Zr6Y2SrN9 (C2/m) was studied in r2SCAN meta-GGA, where its magnetic moment per formula unit equals 0.00 μB.